- H₄FeMnO₄ [P2/m]: rVV10 (remark: not the ground state) cell volume V 87.69 Å³, number of formula units Z 1, volume per atom 8.769 Å³
- Ga₃Sc₅ [P6₃/mcm]: SCAN cell volume V 332.3 Å³, number of formula units Z 2